* RhPd₂Pt₂ (#12): r²SCAN Curie temperature 464 K, magnetic transition temperature from mean-field theory (MFT) 613 K, TCW 553 K, spin wave (SW) bandwidth WSW 889 meV
* Na₂Cr₃Cl₈ (#12): HSE calculated band-gap energy 3.3 eV
* Rh₂CuZn₃ (#65): SevenNet-l3i5 (machine-learned potential) mean atomic volume 14 A^3/atom
* MoFe₄Ir (#216): r²SCAN unscreened plasma energy of the conduction electrons 3.51 eV, lowest plasmon energy ħω_pl 17.04 eV, solar-weighted absorptance of an optically thick sample 37 %, VLT (10 nm film) 12 %, mean ε2 over 800–2500 nm (interband only, no Drude term) 51
* L10 CoPd: mBEEF (remark: not the ground state) magnetization M 0.0 μ_B/atom; vs measured: CoPd (Fm-3m): saturation moment per atom 1.16 μB (extrapolated to 0 K and infinite field, magnetic induction)
* CsGaHfCl₆ (#163): r2SCAN+rVV10 energy above the convex hull 93 meV per atom, cohesive energy of the solid 3.97 eV per atom, density ρ 3.11 g/cm3, formation energy with SOC -1.926 eV per atom
* RaGdFe₂O₅ (#123): r2SCAN+U energy above the convex hull 24 meV per atom, density ρ 7.99 g/cm3, formation energy with SOC -2.513 eV per atom
* Ca₂GeSe₃ (#71), p-type transport: r2SCAN + SOC thermopower at 600 K for a doping level of 1e+18 cm⁻³ 700 μV/K, thermopower at 600 K for a doping level of 1e+19 cm⁻³ 502 μV/K, thermopower at 600 K for a doping level of 1e+20 cm⁻³ 303 μV/K, thermopower at 600 K for a doping level of 1e+21 cm⁻³ 97 μV/K
* TiNbZn₄ (#216), neutral vacancy on the niobium sublattice (V(Nb)), 24-atom cell, from the pure elements: GGA-PBEsol formation energy 1.9 eV
* MgV₃(P₂O₇)₂ (#14): r2SCAN+U calculated band-gap energy 2.7 eV
* film of monoclinic Al₂O₃(100) on orthorhombic InGaN₂(100) [wurtzite (11-20)]: r2SCAN+rVV10 ideal work of separation (W_sep) 0.75 J/m2, smallest cross-interface atomic separation 2.04 angstrom, interface dipole potential -0.16 eV
* Hf₂Cr₃Pt (#166): WC DOS within ~0.2 eV of EF 1.201 states/eV per atom
* HfNb₂Fe₉ (#166): r²SCAN formation enthalpy 0.0 eV per atom
* Sn3PS4F3 (R3): r²SCAN peak center of the strongest Raman line 130 1/cm, area percentage of the strongest Raman peak 17, Raman scattering efficiency of the most intense mode 490 ×10⁻⁹ per cm per sr, spectrally integrated Raman efficiency (all bands) 2900 ×10⁻⁹ per cm per sr, average electronic dielectric constant 4.35
* film of orthorhombic CrB(010) on trigonal Ge₂Sb₂Te₅(0001): r2SCAN+rVV10 smallest cross-interface atomic separation 2.45 angstrom, interface dipole potential -0.24 eV
* TiPd8Sb2 (Immm): r²SCAN 400–700 nm absorption cross section per volume of a sphere in water in the small-particle limit 13 μm²/μm³, 700–1350 nm absorption cross section per volume of a sphere in water in the small-particle limit 3.6 μm²/μm³
* ScRuAl (#107): r²SCAN N(EF) 0.048 per eV per atom
* ordered MgTe₀.₈S₀.₂ (#71): r²SCAN magnetization M 0.0 μ_B/atom
* NaAlSe₂ (#140), conduction electrons: HSE06 + SOC thermopower at 900 K for a doping level of 1e+18 cm⁻³ -436 μV/K, thermopower at 900 K for a doping level of 1e+19 cm⁻³ -244 μV/K, thermopower at 900 K for a doping level of 1e+20 cm⁻³ -92 μV/K
* GdNbO₄ (#141): GGA-PBEsol mean atomic volume 15 A^3/atom
* MgZnPtO₄ (#74), (101) face: r²SCAN γ_surf 1.4 J/m2
* chalcopyrite CuGaS2 (I-42d), N on S's site: r2SCAN with HSE06 band edges (remark: further charges may be stable) FWHM at 300 K of the luminescence from electron capture by a centre of charge 0 0.22 eV
* Sc₅Mo₂ (#139): r²SCAN shear elastic modulus 45.5 GPa, elastic modulus 114 GPa, ν 0.26, density ρ 4.51 g/cm3, bulk modulus of elasticity 77.2 GPa, elastic anisotropy index Aᵁ 0.79
* CsV2OS2 (P4/mmm), (001) surface, ending in half a plane of Cs over S: r²SCAN (remark: The work function lies outside the usual range, so it may be wrong) γ_surf 0.3 J/m2